Computed values

compound & symmetry & method & energy above the ground-state hull [meV/atom] & crystal binding energy relative to isolated atoms [eV atom⁻¹] & D(E_F) [per eV per atom] & Sommerfeld constant without mass enhancement [mJ/(mol K²)] & density [g/cm^3] \\
\hline
La-Mg-Pd compound La₃Mg₂Pd₄ & C2/m, no. 12 & r2SCAN & 42 & 4.23 & 0.63 & 13.41 & 6.99 \\
silver manganese selenide Ag₂MnSe₃ & C2/c, no. 15 & r2SCAN & 70 & 3.09 & 0.37 & 5.28 & 6.42 \\
La-Ag-Ga compound La₃Ag₉Ga₂ & Immm, no. 71 & r2SCAN & 91 & 3.35 & 0.52 & 17.1 & 8.32 \\
Sc2NbCo5B2 & P4/mbm & r2SCAN & 52 & 5.44 & 0.33 & 7.8 & 7.07 \\